GaB12C2 (R-3m, No. 166) was studied in PET-OMAD-S (machine-learned potential), where its unit cell volume (hexagonal axes) equals 350.6 Å³ and its number of formula units Z equals 3. Within DFT-PBEsol, SrAuIn (Pnma, No. 62) is found to have a unit cell volume (12 atoms) of 306.0 Å³. Within DFT-PBE, Cd4ZnHg3Se8 (Cm, No. 8) is found to have a unit cell volume (32 atoms) of 936.0 Å³ and a volume per atom of 29.25 Å³. Fe3CoPd4Ni4 (Pmm2) was studied in EAM (force field), where its unit cell volume equals 151.6 Å³, its number of atoms in the cell equals 12 and its volume per atom equals 12.63 Å³. Within DFT-r2SCAN, Hf11Ti35VSi (Pm) is found to have a unit cell volume (48 atoms) of 877.9 Å³ and a volume per atom of 18.29 Å³. CaPd2Pt2Ag (Imm2, No. 44) was studied in DFT-PBEsol, where its unit cell volume (Z = 2) equals 207.5 Å³ and its volume per atom equals 17.30 Å³. Within r²SCAN+D3(BJ), BiSb3Te3 (R-3m, No. 166) is found to have a unit cell volume (hexagonal axes, Z = 6) of 1379 Å³ and a volume per atom of 32.84 Å³. Within DFT-r2SCAN, GaCr5Se8 (F-43m, No. 216) is found to have a unit cell volume (Z = 4) of 1195 Å³. TbRhSb (Pnma, No. 62) was studied in DFT-r2SCAN, where its unit cell volume equals 255.0 Å³ and its number of atoms in the cell equals 12. VSiN3 (Cc, No. 9) was studied in DFT-r2SCAN, where its unit cell volume equals 270.4 Å³ and its number of atoms in the cell equals 20. Within r²SCAN+rVV10, Ca3SnI2 (Immm, No. 71) is found to have a unit cell volume (12 atoms) of 415.6 Å³. Pt2Cu2AsPS4 (Cm) was studied in r²SCAN+SOC, where its unit cell volume (Z = 2) equals 340.6 Å³. Ti4ZnSiN2 (P-6m2, No. 187) was studied in DFT-r2SCAN, where its unit cell volume (8 atoms) equals 101.1 Å³. Within DFT-PBEsol, high quartz (SiO2) is found to have a unit cell volume of 124.7 Å³ and a number of atoms in the cell of 9. PtZnGa2 (P-3m1, No. 164) was studied in DFT-PBE, where its unit cell volume equals 72.70 Å³ and its number of atoms in the cell equals 4. CmS2 (P21/m, No. 11) was studied in DFT-PBEsol, where its unit cell volume (6 atoms) equals 117.3 Å³. Within DFT (LDA), In6Ga2Te7S (Amm2, No. 38) is found to have a unit cell volume of 888.6 Å³, a number of formula units Z of 2 and a volume per atom of 27.77 Å³. Within DFT (LDA), Cd3SeSTe (C2221, No. 20) is found to have a unit cell volume of 679.0 Å³, a number of formula units Z of 4 and a volume per atom of 28.29 Å³. Sr4CoHfO8 (Cmmm, No. 65) was studied in r²SCAN+U, where its unit cell volume (Z = 2) equals 384.2 Å³. Within r²SCAN+rVV10, NaGd3As2S2 (R-3m, No. 166) is found to have a unit cell volume (hexagonal axes) of 577.7 Å³ and a number of atoms in the cell of 24. Y2AgGa2 (C2/m) was studied in DFT-r2SCAN, where its unit cell volume equals 443.4 Å³, its number of atoms in the cell equals 20 and its volume per atom equals 22.17 Å³. Within MACE-MPA-0 (machine-learned potential), CaMg5ZnCu (C2/m, No. 12) is found to have a unit cell volume of 724.2 Å³ and a number of atoms in the cell of 32. Within DFT-r2SCAN, GaAlNP (Pmc21) is found to have a unit cell volume (8 atoms) of 120.8 Å³ and a volume per atom of 15.10 Å³. Hf3Co4Al (R-3m, No. 166) was studied in DFT-r2SCAN, where its unit cell volume (hexagonal axes, Z = 3) equals 354.9 Å³ and its volume per atom equals 14.79 Å³.